Calculated properties

Q: What does r2SCAN meta-GGA give for NiTaTi [Fddd, No. 70]?
A: The plasma frequency is 2.54 eV, the r.m.s. Fermi speed is 2.04 ×10⁵ m/s, the interconnect figure of merit ρλ is 16.8 ×10⁻¹⁶ Ω m², the minimum plasma frequency is 2.49 eV, the largest principal plasma frequency is 2.57 eV and the electrical resistivity times electron mean free path (ρ·λ) for transport along the best axis is 15.9 ×10⁻¹⁶ Ω m².

Q: What does r2SCAN meta-GGA give for MnNbRu2 [P4/mmm, No. 123]?
A: The plasma frequency is 3.41 eV, the r.m.s. Fermi speed is 4.41 ×10⁵ m/s, the interconnect figure of merit ρλ is 20.7 ×10⁻¹⁶ Ω m², the minimum plasma frequency is 3.37 eV, the largest principal plasma frequency is 3.43 eV and the electrical resistivity times electron mean free path (ρ·λ) for transport along the best axis is 19.3 ×10⁻¹⁶ Ω m².

Q: What does r2SCAN meta-GGA give for BIrPd [P2_1/m, No. 11]?
A: The plasma frequency is 5.08 eV, the r.m.s. Fermi speed is 6.24 ×10⁵ m/s, the interconnect figure of merit ρλ is 12.4 ×10⁻¹⁶ Ω m², the minimum plasma frequency is 4.41 eV, the largest principal plasma frequency is 5.83 eV and the electrical resistivity times electron mean free path (ρ·λ) for transport along the best axis is 9.87 ×10⁻¹⁶ Ω m².

Task: estimate the r2SCAN+rVV10 result for Ba2BiSb2 [Immm, No. 71].
Answer: plasma frequency 3.70 eV, r.m.s. Fermi speed 6.71 ×10⁵ m/s, interconnect figure of merit ρλ 27.4 ×10⁻¹⁶ Ω m², minimum plasma frequency 0.92 eV, largest principal plasma frequency 5.66 eV and electrical resistivity times electron mean free path (ρ·λ) for transport along the best axis 12.8 ×10⁻¹⁶ Ω m²

Q: What does r2SCAN meta-GGA give for Cr2Pd6Pt [Fmmm, No. 69]?
A: The plasma frequency is 3.98 eV, the r.m.s. Fermi speed is 2.90 ×10⁵ m/s, the interconnect figure of merit ρλ is 10.2 ×10⁻¹⁶ Ω m², the minimum plasma frequency is 3.97 eV, the largest principal plasma frequency is 4.01 eV and the electrical resistivity times electron mean free path (ρ·λ) for transport along the best axis is 10.1 ×10⁻¹⁶ Ω m².

Task: estimate the r2SCAN meta-GGA result for SiTa2 [I4/mcm, No. 140].
Answer: plasma frequency 3.60 eV, r.m.s. Fermi speed 4.08 ×10⁵ m/s, interconnect figure of merit ρλ 16.8 ×10⁻¹⁶ Ω m², minimum plasma frequency 3.32 eV, largest principal plasma frequency 4.10 eV and electrical resistivity times electron mean free path (ρ·λ) for transport along the best axis 14.3 ×10⁻¹⁶ Ω m²

Task: estimate the r2SCAN meta-GGA result for Nb14MoGa [P4/mmm].
Answer: plasma frequency 5.18 eV, r.m.s. Fermi speed 3.95 ×10⁵ m/s, interconnect figure of merit ρλ 7.70 ×10⁻¹⁶ Ω m², minimum plasma frequency 5.15 eV, largest principal plasma frequency 5.24 eV and electrical resistivity times electron mean free path (ρ·λ) for transport along the best axis 7.35 ×10⁻¹⁶ Ω m²

Q: What does r2SCAN meta-GGA give for ordered Mn2Ga0.5Al0.5C [P-6m2, No. 187]?
A: The plasma frequency is 2.61 eV, the r.m.s. Fermi speed is 2.84 ×10⁵ m/s, the interconnect figure of merit ρλ is 23.1 ×10⁻¹⁶ Ω m², the minimum plasma frequency is 1.95 eV, the largest principal plasma frequency is 2.88 eV and the electrical resistivity times electron mean free path (ρ·λ) for transport along the best axis is 21.2 ×10⁻¹⁶ Ω m².

Task: estimate the r2SCAN meta-GGA result for RhPtZn3Sn2 [P63/mmc].
Answer: plasma frequency 5.51 eV, r.m.s. Fermi speed 7.82 ×10⁵ m/s, interconnect figure of merit ρλ 13.0 ×10⁻¹⁶ Ω m², minimum plasma frequency 4.48 eV, largest principal plasma frequency 5.96 eV and electrical resistivity times electron mean free path (ρ·λ) for transport along the best axis 11.1 ×10⁻¹⁶ Ω m²

Q: What does r2SCAN meta-GGA give for FeHf2Mn [P4/mmm, No. 123]?
A: The plasma frequency is 5.72 eV, the r.m.s. Fermi speed is 4.34 ×10⁵ m/s, the interconnect figure of merit ρλ is 7.27 ×10⁻¹⁶ Ω m², the minimum plasma frequency is 5.55 eV, the largest principal plasma frequency is 6.05 eV and the electrical resistivity times electron mean free path (ρ·λ) for transport along the best axis is 6.00 ×10⁻¹⁶ Ω m².

Q: What does r2SCAN meta-GGA give for CrFeV6 [C2/m, No. 12]?
A: The plasma frequency is 3.59 eV, the r.m.s. Fermi speed is 2.84 ×10⁵ m/s, the interconnect figure of merit ρλ is 11.8 ×10⁻¹⁶ Ω m², the minimum plasma frequency is 3.24 eV, the largest principal plasma frequency is 3.93 eV and the electrical resistivity times electron mean free path (ρ·λ) for transport along the best axis is 9.58 ×10⁻¹⁶ Ω m².

Task: estimate the r2SCAN meta-GGA result for BNb3Si [Cmcm, No. 63].
Answer: plasma frequency 2.92 eV, r.m.s. Fermi speed 4.02 ×10⁵ m/s, interconnect figure of merit ρλ 25.0 ×10⁻¹⁶ Ω m², minimum plasma frequency 2.77 eV, largest principal plasma frequency 2.99 eV and electrical resistivity times electron mean free path (ρ·λ) for transport along the best axis 24.0 ×10⁻¹⁶ Ω m²